- monoclinic CaIrF5 (No. 15): r2SCAN + spin-orbit coupling spin splitting of the valence band 0.00 meV, VB spin-splitting coefficient α 0.00 eV Å, CB spin splitting 0.00 meV, CB spin-splitting coefficient α 0.00 eV Å
- Tl3Cd2SnF9 (P-3m1): r2SCAN + spin-orbit coupling spin splitting of the valence band 0.00 meV, VB spin-splitting coefficient α 0.00 eV Å, CB spin splitting 0.00 meV, CB spin-splitting coefficient α 0.00 eV Å
- orthorhombic SrYGa3O7 (No. 35): r2SCAN + spin-orbit coupling spin splitting of the valence band 0.00 meV, CB spin splitting 0.00 meV
- orthorhombic Ag3B5O9 (No. 19): r2SCAN + spin-orbit coupling spin splitting of the valence band 24 meV, CB spin splitting 0.00 meV